Computed values

NiPtInSb in P3m1 by r²SCAN, harmonic, at constant volume -> harmonic heat capacity CV at 298 K (r2SCAN) 96.0 J/(mol K)
BaOs2Sb2 in I4/mmm, element: Sb by r²SCAN+rVV10, harmonic, at constant volume -> harmonic heat capacity CV at 298 K (r2SCAN) 119.5 J/(mol K)
FrIF in I4/mmm by r²SCAN+rVV10, harmonic, at constant volume -> harmonic heat capacity CV at 298 K (r2SCAN) 72.9 J/(mol K)
Lu2SF4 in R-3m by r²SCAN+rVV10, harmonic, at constant volume -> harmonic heat capacity CV at 298 K (r2SCAN) 150.5 J/(mol K)
Li3Pd2 in R-3m by r²SCAN, harmonic, at constant volume -> harmonic heat capacity CV at 298 K (r2SCAN) 110.0 J/(mol K)
SbO2F in Pnma by r²SCAN+rVV10, harmonic, at constant volume -> harmonic heat capacity CV at 298 K (r2SCAN) 73.6 J/(mol K)
CsCl-type ThSe by r²SCAN, harmonic, at constant volume -> harmonic heat capacity CV at 298 K (r2SCAN) 48.6 J/(mol K)
hieratite (K2SiF6) by r²SCAN+rVV10, harmonic, at constant volume -> harmonic heat capacity CV at 298 K (r2SCAN) 177.3 J/(mol K)
Ba2SmTaO6 in R-3 by r²SCAN, harmonic, at constant volume -> harmonic heat capacity CV at 298 K (r2SCAN) 209 J/(mol K)
RbAgS in P63/mmc by r²SCAN+rVV10, harmonic, at constant volume -> harmonic heat capacity CV at 298 K (r2SCAN) 72.0 J/(mol K)
Ba2GaSbO6 in Fm-3m, element: Sb by r²SCAN, harmonic, at constant volume -> harmonic heat capacity CV at 298 K (r2SCAN) 205 J/(mol K)
Ca2SbI in R-3m by r²SCAN+rVV10, harmonic, at constant volume -> harmonic heat capacity CV at 298 K (r2SCAN) 96.4 J/(mol K)